DFT results

Calculations on monoclinic RbGdTe2O8 (C2/c) with r2SCAN shifted to the HSE06 gap yield a real part of the refractive index for E ∥ b at 589 nm of 1.94, an index of refraction at 589 nm for light polarized 17° from the c-axis of 1.95 and a principal refractive index at 589 nm (56° from a) of 1.98.

Calculations on orthorhombic CaNiSn3 (Cmmm) with r²SCAN yield a C44 of 20.6 GPa, a C55 of 34.1 GPa and a C66 of 36.0 GPa.

Calculations on orthorhombic ordered Mg0.5Hg0.5S (Pmc2_1) with HSEsol yield a theoretical bandgap energy of 2.10 eV.

Calculations on Sc2Mn3Fe (R-3m) with PBEsol+DMFT yield a largest paramagnetic-state d-shell local moment at long times of 0.703 μB, an instantaneous d-shell moment (maximum over sites) of 2.169 μB and a QP mass enhancement of 1.764.

With r²SCAN, we obtain for the 119Sn Mössbauer spectrum of La2Pd2Sn (P4/mbm) a δ(Sn) relative to CaSnO3 or SnO2 of 1.98 mm/s, a QS(Sn) of -0.58 mm/s, a tin electric field gradient (V_zz) of 7.02 ×10²¹ V/m² and a (V_xx − V_yy)/V_zz at the Sn site of 0.00.

With r2SCAN+U shifted to the HSE06 gap, we obtain for Co6OF11 (Amm2) a photon energy at which the direct absorption coefficient reaches 1 μm⁻¹ of 2.91 eV, a theoretical E_onset − E_g of 0.25 eV, a photon energy at which the direct absorption coefficient reaches 10 μm⁻¹ of 2.95 eV, an absorption coefficient at 589 nm from direct transitions of 0.00 per μm and an ideal solar cell efficiency for a 0.5 μm thick absorber with direct absorption only of 4.9 %.

With LDA, we obtain for triclinic ordered Ag2PbSTe1.5Se0.5 (P1) (in the unit cell of Ag4Sn2S2Te3Se) a near-Fermi-level density of states (DOS, window half-width ≈ 0.4 eV) of 0.572 states/eV per atom.

Calculations on Nb2Mo4IrRh (Pm) with HISS yield a theoretical bandgap energy of 0.00 eV.

Calculations on a Bi-site vacancy in monoclinic Sr4Bi2O9 (P2_1/c) (2b position, fractional coordinates 0.5, 0, 0, equilibrated with the material's decomposition products) with r2SCAN with HSE06 band edges (remark: further charges may be stable) yield a formation energy E_f of the defect with charge +2 for a Fermi level at the top of the valence band of 2.81 eV, a formation energy E_f of the defect with charge +1 for a Fermi level at the top of the valence band of 4.07 eV, a formation energy E_f of the defect with charge 0 for a Fermi level at the top of the valence band of 5.26 eV, a formation energy E_f of the defect with charge -1 for a Fermi level at the top of the valence band of 6.70 eV and a formation energy E_f of the defect with charge -2 for a Fermi level at the top of the valence band of 8.52 eV.

With HSE06, we obtain for the Li–Si complex (Li_{Zn}–Si_{Zn}) in wurtzite zinc(II) oxide (remark: Li_Zn probably holds its hole too weakly here) an E_bind for Li_{Zn}^- + Si_{Zn}^2+ → (Li_{Zn}-Si_{Zn})^+ (positive = bound) of 1.10 eV.

Calculations on monoclinic Sc2Ti4O9 (Cc) with r2SCAN+U yield a B_0 of 193 GPa.

With SevenNet-0 (machine-learned potential), we obtain for cubic MnCuCoAl (F-43m) (remark: without LO-TO splitting) a highest optical phonon frequency at Γ of 257 cm⁻¹.

Calculations on a-Ta0.85W0.15O2.575 with r2SCAN+rVV10 (remark: a learned potential made the glass) yield an average BEC of O of -2.45 e, an average BEC of Ta of 6.36 e and an average BEC of W of 5.87 e.

With r²SCAN, we obtain for the 193Ir Mössbauer spectrum of hexagonal ordered TiIrGa0.5Al0.5 (P-6m2) an average isomer shift relative to Ir metal of 0.78 mm/s.

With r²SCAN, we obtain for hexagonal CaAuSb (P6_3mc) an Au 5d orbital occupancy per atom of 9.8, an occupied Au 5d band center relative to the Fermi level of -5.56 eV, a Sb 5s orbital occupancy per atom of 1.7, an occupied Sb 5s band center relative to the Fermi level of -10.39 eV, a Sb 5p orbital occupancy per atom of 4.4 and an occupied Sb 5p band center relative to the Fermi level of -3.54 eV.

Calculations on tetragonal FrAuI3 (I4/mmm) with r2SCAN+rVV10 yield an E_hull of 0.0 meV/atom, a crystal density of 6.49 g/cm3 and a formation energy with SOC of -0.791 eV per atom.

Calculations on monoclinic zirconium triselenide (ZrSe3) (P2_1/m) (under biaxial strain of +1.5% in the (001) plane) with r2SCAN+D3(BJ) yield a lowest zone-center optical phonon frequency (negative if imaginary) of 49.74 cm⁻¹.

Calculations on Rb2MnBr4 (I4/mmm) with HSE06+BSE (remark: not the ground state) yield an E_b (lowest direct exciton) of 1.399 eV, a first bright exciton energy E_X of 3.935 eV and a n at 589 nm including e–h interaction of 1.808.

With r2SCAN + SOC, we obtain for Zn2SnGeAs4 (I-4) (remark: The undoped crystal's own electrons and holes change the coefficient by 10 μV/K or more up to 10¹⁸ per cm³ at 600 K and up to 10¹⁹ at 900 K, and the second set's often at heavier doping and lower temperature too. Those values, of which some even have their sign reversed, hang on the gap, and on giving electrons and holes the same relaxation time. r2SCAN usually makes a gap too narrow. HSE06 gives these bands a gap of 0.82 eV) an undoped electrical conductivity over relaxation time along the a axis at 300 K of 0.00072 ×10¹⁸ per Ω m s, an undoped electrical conductivity over relaxation time along the a axis at 600 K of 0.073 ×10¹⁸ per Ω m s, an undoped electrical conductivity over relaxation time along the a axis at 900 K of 0.40 ×10¹⁸ per Ω m s, a σ_c/τ (undoped, 300 K) of 0.00070 ×10¹⁸ per Ω m s, a σ_c/τ (undoped, 600 K) of 0.071 ×10¹⁸ per Ω m s and a σ_c/τ (undoped, 900 K) of 0.38 ×10¹⁸ per Ω m s.

Calculations on trigonal YCrNpO6 (P-31c) with r2SCAN+U yield a theoretical minimum direct energy gap of 1.95 eV and a theoretical SOC-corrected band gap of 1.69 eV.

Calculations on Rh(111) on YF3(010) (β-YF3 structure) with r2SCAN+rVV10 (remark: this method failed a lab check: a work of adhesion's change between two substrates) yield an ideal work of separation of 0.380 J/m², a min(W_sep, 2γ_metal) of 0.381 J/m² and a contact angle θ of 149 °.

With r²SCAN, we obtain for ZrCuSiAs-type LaMnAsO (at T = 600 K) a median group velocity of heat-carrying phonons along the direction of lowest thermal conductivity of 1.9 km/s and a median relaxation time of heat-carrying phonons along the lowest-κ direction of 28 ps.

Calculations on tetragonal ZrCrAl6 (P4/mmm) with r²SCAN yield a B_0 of 105 GPa.

Calculations on rhombohedral Mg2Cd4ZnS7 (R3m) with r²SCAN yield a lowest zone-center optical phonon frequency (negative if imaginary) of 25.59 cm⁻¹, an average lattice thermal conductivity at 300 K of 8.419 W/m-K, an in-plane (⊥ c) lattice thermal conductivity at 300 K of 9.491 W/m-K and an average lattice thermal conductivity of the isotopically pure crystal at 300 K of 8.722 W/m-K.

With r²SCAN, we obtain for orthorhombic CaLa2Cu (Cmcm) a spectral reflectance R(λ) at 450 nm of 54 %, a spectral reflectance R(λ) at 550 nm of 65 %, a spectral reflectance R(λ) at 633 nm of 62 % and a spectral reflectance R(λ) at 650 nm of 62 %.

With r²SCAN, we obtain for Pb2(CO3)F2 (Pbcn) a volume of 14.4 Å³ per atom.

With r²SCAN, we obtain for an o-MoRuP(100) slab (P termination above Ru) an outward displacement of the outermost P atoms relative to the slab centre of -0.36 Å.

Calculations on the C–Hf complex (C_{O}–Hf_{Zr}) in monoclinic zirconium dioxide with HSE06 yield an E_bind for C_{O}^3+ + Hf_{Zr}^0 → (C_{O}-Hf_{Zr})^3+ (positive = bound) of -0.03 eV, an E_bind for C_{O}^+ + Hf_{Zr}^0 → (C_{O}-Hf_{Zr})^+ (positive = bound) of 0.01 eV and an E_bind for C_{O}^2- + Hf_{Zr}^0 → (C_{O}-Hf_{Zr})^2- (positive = bound) of -0.04 eV.

With PBEsol, we obtain for a cubic Ba2CaFeO6(110) slab (Fm-3m) (d_slab = 11.5 Å) a mean nearest-neighbor separation of 2.053 Å, a slab thickness between the outermost nuclei of 10.88 Å and a shortest interatomic distance d_min of 1.748 Å.

Calculations on WO(PO4) (P212121) with r2SCAN+U yield a logarithmic volume derivative of the magnetic moment of 0.10 and a modulus of hydrostatic compression of 64.0 GPa.

Calculations on a-In0.34Sn0.29Zn0.29Zr0.08O1.54 with r2SCAN+rVV10 (remark: a learned potential made the glass; this method failed its lab check; its conductivities tend to be low) yield a thermal conductivity at 100 K from Allen-Feldman theory of 0.459 W/m-K, a thermal conductivity at 150 K from Allen-Feldman theory of 0.611 W/m-K, a thermal conductivity at 200 K from Allen-Feldman theory of 0.715 W/m-K, a thermal conductivity at 250 K from Allen-Feldman theory of 0.787 W/m-K, a thermal conductivity at 400 K from Allen-Feldman theory of 0.897 W/m-K and a thermal conductivity at 500 K from Allen-Feldman theory of 0.929 W/m-K.

Calculations on monoclinic C11H19NO8 (P2_1) with r2SCAN+rVV10 yield a shortest H–O bond length of 0.98 Å, a shortest C–H bond length of 1.08 Å, a shortest C–O bond length of 1.22 Å and a shortest C–N bond length of 1.50 Å.